Simulation summary

MgHg2ZnTe4 [#25], uniaxial strain ε = -1% along [001] by PET-OMat-S (machine-learned potential) => mean atomic volume 34.2 Å³ per atom
Sn2P2S6 [Pc] by r2SCAN+rVV10 => rms vibrational amplitude of S in the a direction at 298 K 0.126 angstrom, rms vibrational amplitude of S in the b direction at 298 K 0.131 angstrom, u_rms,∥c(S, 298 K) 0.129 angstrom
Sc3Pd2Al3Ga [#174] by TM => mean atomic volume 17.5 Å³ per atom
CuNbSe3 [R-3] by PBEsol+DMFT => largest long-lived d-shell local moment in the paramagnetic state 0.031 Bohr magnetons, largest unscreened (instantaneous) d-shell local moment 1.686 Bohr magnetons, m*/m_band 1.044
CePa8 [#139] by r2SCAN => N(E_F) with SOC 1.68 per eV per atom
KAlH4P4O14 [#2] by r2SCAN+rVV10 => CBM effective mass 0.53 mₑ
CaCu [#221] by LDA (VWN) => density of states within about 0.2 eV of the Fermi energy 0.764 states/eV per atom, Fermi velocity averaged over the Fermi surface 5.926 10⁵ m/s, unscreened plasma energy averaged over polarisation directions 6.301 eV, bulk resistivity × MFP, directional mean 8.811 10⁻¹⁶ Ω m²
SnRuSbO6 [#102] by r2SCAN => G 97.4 GPa, tensile modulus 255 GPa, Poisson's ratio ν 0.31, mass per unit volume 6.99 g/cm3, B 220 GPa, elastic anisotropy (universal index) 2.0
CuGePS [#160], (10-11) facet, terminated by a half-occupied layer of S, with Cu beneath by r2SCAN => work function 5.59 eV
ThNiSn [F-43m], holes by r2SCAN + SOC (remark: The undoped crystal's own electrons and holes change the coefficient by 10 μV/K or more up to 10¹⁹ per cm³ at 300 K, up to 10²⁰ at 600 K and up to 10²⁰ at 900 K, and the second set's often at heavier doping and lower temperature too. Those values, of which some even have their sign reversed, hang on the gap, and on giving electrons and holes the same relaxation time. HSE06 gives these bands a gap of 0.20 eV) => Seebeck coefficient (1e+18 cm⁻³ doping, 600 K) -16 uV/K, Seebeck coefficient (1e+19 cm⁻³ doping, 600 K) 32 uV/K, Seebeck coefficient (1e+20 cm⁻³ doping, 600 K) 191 uV/K, Seebeck coefficient (1e+21 cm⁻³ doping, 600 K) 93 uV/K
niobium (Nb), vacancy-assisted diffusion of substitutional tin on niobium sites by r2SCAN => barrier to long-range migration in three dimensions 0.71 eV, energy at the top of the highest solute-atom jump 0.67 eV, diffusion activation energy Q 3.12 eV, vacancy formation energy E_f 2.82 eV, binding energy of the solute-vacancy pair (positive when bound) 0.42 eV; vs measured: Nb (phase not stated): activation energy of diffusion 78.9 kcal/mol, or 3.42 eV (polycrystal, for Sn, 2123 to 2663 K, tracer)
Hf3Zr2Rh2 [#12] by r2SCAN => mean atomic volume 20.4 Å³ per atom